DFT results

SrLa$_2$YFe (No. 123); DFT-r2SCAN; interstitial electron count per f.u. 0.05
Zr (No. 194); DFT-r2SCAN; interstitial electron count per f.u. 0.02
Mg$_3$Rh$_3$Si$_8$ (No. 216); DFT-r2SCAN; interstitial electron count per f.u. 0.24
Y5Al2Te (I4/mcm); DFT-r2SCAN; interstitial electron count per f.u. 0.20